Simulation summary

crystal, space group, functional, result
Zn2MoO5, "P21/c, no. 14", r²SCAN, volume of the unit cell (32 atoms) 449.9 Å³
hcp Pt, "P63/mmc, no. 194", rSCAN, unit cell volume (2 atoms) 30.91 Å³; volume per atom 15.45 Å³